- AlAg3F6 (space group P21/c, #14): r2SCAN E_above_hull 3 meV/atom, cohesive energy 4.01 eV/atom, ρ_calc 5.83 g cm⁻³
- YTb2K3O6 (space group C2/m, #12): r2SCAN (remark: 4f levels left out) E_above_hull 0.0 meV/atom, ρ_calc 5.31 g cm⁻³
- NH4CuPO4·H2O (space group Pmn21): r2SCAN+rVV10 E_above_hull 19 meV/atom, cohesive energy 4.13 eV/atom, ρ_calc 2.79 g cm⁻³
- Cs2Ga3 (space group I4/mmm): r2SCAN E_above_hull 1 meV/atom, cohesive energy 2.20 eV/atom, ρ_calc 4.92 g cm⁻³
- Ba2CuMgMn2F14 (space group P-1): r2SCAN+U E_above_hull 26 meV/atom, ρ_calc 4.66 g cm⁻³
- AlAgCs2As2 (space group Ibam, #72): r2SCAN+rVV10 E_above_hull 35 meV/atom, cohesive energy 3.01 eV/atom, ρ_calc 5.33 g cm⁻³
- RhHgAgCl6 (space group P-31c, #163): r2SCAN E_above_hull 21 meV/atom, cohesive energy 2.62 eV/atom, ρ_calc 4.92 g cm⁻³, spin-orbit-corrected formation energy per atom -0.775 eV/atom
- Ca3OSe2 (space group C2/c): r2SCAN E_above_hull 103 meV/atom, cohesive energy 4.88 eV/atom, ρ_calc 3.48 g cm⁻³
- Pu2LiKTe4 (space group Cmcm, #63): r2SCAN+rVV10 E_above_hull 16 meV/atom, cohesive energy 3.87 eV/atom, ρ_calc 6.48 g cm⁻³, spin-orbit-corrected formation energy per atom -1.346 eV/atom
- NaIrTl2H6 (space group P-3m1): r2SCAN E_above_hull 52 meV/atom, cohesive energy 2.77 eV/atom, ρ_calc 7.15 g cm⁻³, spin-orbit-corrected formation energy per atom -0.106 eV/atom
- KPuO11N3 (space group C2/c, #15): r2SCAN+U E_above_hull 0.0 meV/atom, ρ_calc 3.70 g cm⁻³
- ZnSiP (space group C2/m, #12): r2SCAN E_above_hull 91 meV/atom, cohesive energy 3.35 eV/atom, ρ_calc 3.63 g cm⁻³
- HfCrNaS4 (space group P2/m, #10): r2SCAN E_above_hull 0.0 meV/atom, cohesive energy 4.76 eV/atom, ρ_calc 4.18 g cm⁻³, spin-orbit-corrected formation energy per atom -1.513 eV/atom
- CrAt3 (space group R-3, #148): r2SCAN+rVV10 E_above_hull 0.0 meV/atom, ρ_calc 7.63 g cm⁻³, spin-orbit-corrected formation energy per atom -0.309 eV/atom
- SrBiO4B (space group C2/m, #12): r2SCAN E_above_hull 51 meV/atom, cohesive energy 5.45 eV/atom, ρ_calc 6.27 g cm⁻³, spin-orbit-corrected formation energy per atom -2.306 eV/atom
- Na2InUBr8 (space group P2/m): r2SCAN+U E_above_hull 49 meV/atom, ρ_calc 4.39 g cm⁻³
- C2PCl9 (space group R-3m, #166): r2SCAN+rVV10 E_above_hull 136 meV/atom, cohesive energy 2.97 eV/atom, ρ_calc 2.34 g cm⁻³
- CuK2IBr6 (space group I4/mmm, #139): r2SCAN+rVV10 E_above_hull 94 meV/atom, cohesive energy 2.49 eV/atom, ρ_calc 3.69 g cm⁻³, spin-orbit-corrected formation energy per atom -0.860 eV/atom
- MnCu5F12 (space group C2/m, #12): r2SCAN+U E_above_hull 13 meV/atom, ρ_calc 4.78 g cm⁻³
- Np2La2O9 (space group P-1, #2): r2SCAN+U E_above_hull 0.0 meV/atom, ρ_calc 7.77 g cm⁻³
- Fe14O15 (space group P-1): r2SCAN+U E_above_hull 29 meV/atom, ρ_calc 5.65 g cm⁻³
- LaAgBr4 (space group C2/m): r2SCAN+rVV10 E_above_hull 100 meV/atom, cohesive energy 3.80 eV/atom, ρ_calc 4.88 g cm⁻³
- TbPS (space group Pnma, #62): r2SCAN (remark: 4f levels left out) E_above_hull 0.0 meV/atom, ρ_calc 6.10 g cm⁻³
- Ce2Tl3NaSe6 (space group C2/m, #12): r2SCAN+rVV10 E_above_hull 6 meV/atom, cohesive energy 4.06 eV/atom, ρ_calc 6.57 g cm⁻³, spin-orbit-corrected formation energy per atom -1.270 eV/atom